First-principles data

According to DFT (PBEsol), ScZr5Ru4 (P4/mmm) (remark: without LO-TO splitting) has a highest optical phonon frequency at Γ of 265 cm⁻¹.
At the DFT (r2SCAN) level, orthorhombic SrGeOS2 (P212121) (remark: without LO-TO splitting) shows a highest optical phonon frequency at Γ of 821 cm⁻¹.